## Ag4MgCaSi2S8 (space group Amm2)
PET-OMat-S (machine-learned potential) results
cell volume: 732.6 Å³
number of formula units Z: 2